Computed values

compound & space group & system & method & remark & result \\
\hline
hafnium oxide & Pca21 & Y at the Hf position neighboring Ta at the Hf position & DFT-HSE06 & some electrons of Ta_Hf–Y_Hf(-3) may be the host's own & E(-/3-) - E_VBM 5.36 eV; E_CBM - E(-/3-) 0.73 eV \\
AlGaZnO4 & Imma & O monovacancy, Wyck. 8i, x/a = 0.23, y/b = 0.25, z/c = 0.02 & r²SCAN with HSE06 band edges & further charges may be stable & E(2+/+) - E_VBM 2.90 eV; E_CBM - E(2+/+) 2.20 eV; E(+/0) - E_VBM 2.93 eV; E_CBM - E(+/0) 2.17 eV \\
Bi4KF13 & I-4 & K-on-Bi antisite defect & DFT-HSE06 & further charges may be stable & E(-/2-) - E_VBM 0.86 eV; E_CBM - E(-/2-) 5.75 eV \\
BaAl2Ge2O8 & C2/c & O vacancy, site 8f at 0.05 0.12 0.99 & DFT-HSE06 & further charges may be stable & E(2+/0) - E_VBM 2.59 eV; E_CBM - E(2+/0) 3.33 eV \\
Ge4SeS3 & P-1 & As at the Ge position, Wyck. 2i, x/a = 0.11, y/b = 0.25, z/c = 0.12 & r²SCAN+rVV10 with HSE06 band edges & - & E(+/-) - E_VBM 0.96 eV; E_CBM - E(+/-) 0.67 eV \\
Bi2NdO4Br & P4/mmm & O-on-Br antisite defect & DFT-HSE06 & 4f levels left out & E(+/-) - E_VBM 1.02 eV; E_CBM - E(+/-) 1.12 eV \\
Ga3Al2P3S3 & Pmm2 & Al vacancy & r²SCAN with HSE06 band edges & - & E(3+/+) - E_VBM 0.12 eV; E_CBM - E(3+/+) 2.55 eV; E(+/0) - E_VBM 0.69 eV; E_CBM - E(+/0) 1.98 eV; E(0/-) - E_VBM 0.79 eV; E_CBM - E(0/-) 1.88 eV \\
BaSrMgSi2O7 & P21 & Si vacancy, site 2a at 0.44 0.47 0.6 & r²SCAN with HSE06 band edges & - & E(2+/+) - E_VBM 0.90 eV; E_CBM - E(2+/+) 5.40 eV; E(+/0) - E_VBM 2.03 eV; E_CBM - E(+/0) 4.27 eV; E(0/-) - E_VBM 2.78 eV; E_CBM - E(0/-) 3.51 eV \\
8H-SiC & P63mc & Co on Si's site, site 2b at 1/3 2/3 0.12 & r²SCAN with HSE06 band edges & - & E(+/0) - E_VBM 1.35 eV; E_CBM - E(+/0) 1.30 eV; E(0/-) - E_VBM 1.79 eV; E_CBM - E(0/-) 0.87 eV; E(-/2-) - E_VBM 2.27 eV; E_CBM - E(-/2-) 0.39 eV \\
BiLuO3 & Pnma & N at the O position, 8d site (0.18, 0.56, 0.67) & r²SCAN with HSE06 band edges & further charges may be stable & E(3+/+) - E_VBM 0.63 eV; E_CBM - E(3+/+) 3.33 eV; E(+/0) - E_VBM 0.67 eV; E_CBM - E(+/0) 3.29 eV; E(0/-) - E_VBM 0.82 eV; E_CBM - E(0/-) 3.14 eV \\
TiSn3O8 & Immm & interstitial H & r²SCAN with HSE06 band edges & further charges may be stable & E(+/0) - E_VBM 3.10 eV; E_CBM - E(+/0) 0.66 eV \\
La3ZnGaSe7 & P63 & Se vacancy, site 6c at 0.09 0.57 0.73 & DFT-HSE06 & further charges may be stable & E(2+/0) - E_VBM 1.07 eV; E_CBM - E(2+/0) 1.38 eV \\
GaCdAsS & R3m & N at the S position & r²SCAN with HSE06 band edges & - & E(0/-) - E_VBM 0.04 eV; E_CBM - E(0/-) 1.35 eV \\
Mg2SrS3 & P-3m1 & interstitial H & DD-RSH-CAM & - & E(+/-) - E_VBM 2.54 eV; E_CBM - E(+/-) 1.65 eV \\
In2AsP & P-4m2 & As vacancy & r²SCAN+rVV10 with HSE06 band edges & further charges may be stable & E(+/-) - E_VBM 0.62 eV; E_CBM - E(+/-) 0.26 eV \\
ferroelectric orthorhombic zirconia & - & interstitial Cl & r²SCAN with HSE06 band edges & further charges may be stable & E(+/-) - E_VBM 1.66 eV; E_CBM - E(+/-) 3.84 eV \\